First-principles data

When the O vacancy in ZrMg₆O₈ in Fm3̄m (Wyckoff site 24e at 0.24, 0, 0, growth conditions giving the lowest defect formation energy) is calculated with r²SCAN with HSE06 band edges (remark: The perfect crystal gains by a distortion that a defect or a carrier set off in another calculation, so it is probably unstable at 0 K, and these numbers are for the undistorted form), the ΔHf (EF = E_VBM + Eg/2) is 0.65 eV. We ran r²SCAN with HSE06 band edges on the O vacancy in CaBaO₂ in Pnma (Wyckoff 4c, x = 0.16, y = 0.25, z = 0.75, in the chemical potential limit that most favors the defect) (remark: further charges may be stable) and found that its ΔHf (EF = E_VBM + Eg/2) is -0.57 eV. When a Pb substitutional on Bi in ferroelectric Ta₂Bi₂SrO₉ (at the defect's most favorable μ limit) is calculated with r²SCAN with HSE06 band edges (remark: further charges may be stable), the ΔHf (EF = E_VBM + Eg/2) is 0.38 eV. When the Si vacancy in Cd₂GeSiAs₄ in I4̄ (at the defect's most favorable μ limit) is calculated with r²SCAN+rVV10 with HSE06 band edges (remark: further charges may be stable), the ΔHf (EF = E_VBM + Eg/2) is 1.58 eV. When a N substitutional on Se in bulk Janus 2H-MoSeS (at the defect's most favorable μ limit) is calculated with r²SCAN+rVV10 with HSE06 band edges, the ΔHf (EF = E_VBM + Eg/2) is 1.05 eV. When an Al substitutional on Sc in ScI₃ in R3̄ (at the defect's most favorable μ limit) is calculated with r²SCAN+rVV10 with HSE06 band edges, the ΔHf (EF = E_VBM + Eg/2) is 0.47 eV. When Nb on Mo's site in W7MoSe16 in P-6m2 (in the growth that favours it most) is calculated with r²SCAN+rVV10 with HSE06 band edges, the ΔHf (EF = E_VBM + Eg/2) is -0.29 eV. When Al on Ge's site in Rb2GeS3 in C2/m (in the growth that favours it most) is calculated with r²SCAN+rVV10 with HSE06 band edges, the ΔHf (EF = E_VBM + Eg/2) is 0.40 eV. When interstitial H in chalcopyrite SnCdP₂ in I4̄2d (at the defect's most favorable μ limit) is calculated with r²SCAN+rVV10 with HSE06 band edges (remark: further charges may be stable), the ΔHf (EF = E_VBM + Eg/2) is 1.23 eV. When antisite N on the W sublattice in WMg₃N₄ in Pmn2₁ (at the defect's most favorable μ limit) is calculated with r²SCAN with HSE06 band edges, the ΔHf (EF = E_VBM + Eg/2) is 7.77 eV. When antisite Sc on the Ta sublattice in wolframite-type TaScO₄ (at the defect's most favorable μ limit) is calculated with r²SCAN with HSE06 band edges (remark: further charges may be stable), the ΔHf (EF = E_VBM + Eg/2) is 0.34 eV. When a P substitutional on Si in AlAgSiSe₄ in I4̄ (at the defect's most favorable μ limit) is calculated with r²SCAN+rVV10 with HSE06 band edges, the ΔHf (EF = E_VBM + Eg/2) is 1.20 eV. When N on As's site in Ca5Ga2As6 in Pbam (site 4g at 0.16 0.82 0, in the growth that favours it most) is calculated with r²SCAN with HSE06 band edges, the ΔHf (EF = E_VBM + Eg/2) is 2.11 eV. We ran r²SCAN+rVV10 with HSE06 band edges on Cl on S's site in orthorhombic SiS2 in Ibam (in the growth that favours it most) and found that its ΔHf (EF = E_VBM + Eg/2) is 1.77 eV. We ran r²SCAN+rVV10 with HSE06 band edges on Mg on In's site in AgIn5Se8 in P-42m (site 1b at 0.5 0.5 0.5, in the growth that favours it most) and found that its ΔHf (EF = E_VBM + Eg/2) is 0.29 eV. When an Al substitutional on Zn in BeZnTe₂ in Pmn2₁ (at the defect's most favorable μ limit) is calculated with r²SCAN+rVV10 with HSE06 band edges, the ΔHf (EF = E_VBM + Eg/2) is 0.64 eV. When a F substitutional on Se in Hf₂Y₂O₅Se₂ in I4/mmm (at the defect's most favorable μ limit) is calculated with r²SCAN with HSE06 band edges, the ΔHf (EF = E_VBM + Eg/2) is 0.48 eV. We ran r²SCAN with HSE06 band edges on N on S's site in CaB4S7 in Pmn21 (site 4b at 0.24 0.84 0.51, in the growth that favours it most) (remark: further charges may be stable) and found that its ΔHf (EF = E_VBM + Eg/2) is 1.35 eV. When a F substitutional on O in AlInZnO₄ in Cmcm (Wyckoff position 8f (0, 0.24, 0.52), at the chemical potential limit most favorable to the defect) is calculated with r²SCAN with HSE06 band edges, the ΔHf (EF = E_VBM + Eg/2) is -0.59 eV. We ran r²SCAN with HSE06 band edges on F on S's site in Zn3Se2S in Cc (in the growth that favours it most) and found that its ΔHf (EF = E_VBM + Eg/2) is 1.04 eV. We ran r²SCAN+rVV10 with HSE06 band edges on antisite O on the Bi sublattice in anti-K2NiF4-type Bi₂Ca₄O (at the defect's most favorable μ limit) and found that its ΔHf (EF = E_VBM + Eg/2) is 2.05 eV. When a N substitutional on Se in In₂Ag₂TeSe₃ in C2 (2b site (0, 0.76, 0.5), under growth conditions most favorable to the defect) is calculated with r²SCAN+rVV10 with HSE06 band edges, the ΔHf (EF = E_VBM + Eg/2) is 3.24 eV. When the Sc vacancy in GaScCu₂O₄ in P3̄m1 (at the defect's most favorable μ limit) is calculated with r²SCAN with HSE06 band edges (remark: further charges may be stable), the ΔHf (EF = E_VBM + Eg/2) is 2.73 eV. We ran r²SCAN with HSE06 band edges on a F substitutional on O in CuLaOS in P4/nmm (at the defect's most favorable μ limit) and found that its ΔHf (EF = E_VBM + Eg/2) is 0.70 eV.